First-principles data

| Compound | Space group | Method | Remark | Result |
|---|---|---|---|---|
| monoclinic Ge3Si6C | Cm | PET-OMat-S (machine-learned potential) | - | unit cell volume 382.7 Å³; number of formula units Z 2 |
| monoclinic Hg2OS | P2_1/c | r2SCAN+rVV10 | - | conventional cell volume 1323 Å³; number of formula units Z 16 |
| YB6 | Pm-3m | DFT (LDA) | - | unit cell volume (7 atoms) 65.88 Å³ |
| monoclinic AsPN2Br4 | Cm | PBE+D3(BJ) | - | unit cell volume (16 atoms) 452.7 Å³ |
| WPtSe4 | C2/m | rev-vdW-DF2 | - | volume of the unit cell 257.9 Å³; number of formula units Z 2; volume per atom 21.49 Å³ |
| tetragonal La2PdN2 | I4/mmm | SevenNet-l3i5 (machine-learned potential) | - | cell volume V 183.5 Å³; number of formula units Z 2; volume per atom 18.35 Å³ |
| orthorhombic C2N2O | Cmce | r2SCAN+D4 | - | unit-cell volume (Z = 8) 686.2 Å³ |
| hexagonal Hf2Zr3Pb | P-6m2 | DFT-PBEsol | - | cell volume (6 atoms) 136.1 Å³ |
| rhombohedral MgGa2ZrN4 | R3m | DFT-PBEsol | - | conventional cell volume (hexagonal axes) 287.5 Å³; number of formula units Z 3 |
| hexagonal Hf2InN | P6_3/mmc | r2SCAN+rVV10 | - | volume of the conventional unit cell 132.6 Å³; number of atoms in the cell 8 |
| trigonal MnNiSb2 | P-3m1 | SevenNet-l3i5 (machine-learned potential) | not the ground state | unit cell volume (4 atoms) 74.97 Å³ |
| hexagonal YZnSi | P-6m2 | DFT (r2SCAN) | - | cell volume (Z = 1) 58.77 Å³ |
| YMnBi2 | P63/mmc | DFT (r2SCAN) | - | conventional cell volume (16 atoms) 445.3 Å³ |
| CHP | R3m | r2SCAN+rVV10 | - | cell volume V (hexagonal axes, Z = 3) 100.4 Å³; volume per atom 11.15 Å³ |
| hexagonal LaIr3Si2 | P6/mmm | DFT (LDA) | - | cell volume V 97.60 Å³; number of atoms in the cell 6 |
| monoclinic TiTaAl2 | C2/m | DFT (r2SCAN) | - | volume of the conventional unit cell (Z = 6) 389.9 Å³ |
| rhombohedral In3AlAs3Sb | R3m | PET-MAD-S 1.6 (machine-learned potential) | - | conventional cell volume (hexagonal axes) 684.2 Å³; number of formula units Z 3 |
| orthorhombic Ti2WAl9 | Fmmm | DFT (r2SCAN) | - | volume of the unit cell 733.2 Å³; number of formula units Z 4; volume per atom 15.27 Å³ |
| tetragonal WCrN | P4/nmm | DFT-PBE | - | cell volume V (Z = 2) 64.74 Å³ |
| rhombohedral CaLaAsTe | R3m | PET-OMAD-S (machine-learned potential) | - | unit cell volume (hexagonal axes) 361.8 Å³; number of formula units Z 3; volume per atom 30.15 Å³ |
| orthorhombic AuAsTe | Pca2_1 | optB88-vdW | - | cell volume (12 atoms) 318.7 Å³ |
| In2TeS | Fmmm | DFT (r2SCAN) | - | volume of the unit cell 965.5 Å³; number of formula units Z 8; volume per atom 30.17 Å³ |
| PbIn9 | C2 | DFT-PBEsol | - | volume of the conventional unit cell 523.1 Å³; number of atoms in the cell 20 |
| beta′-MoO3 | - | r2SCAN+rVV10 | - | unit cell volume 408.3 Å³; number of formula units Z 8 |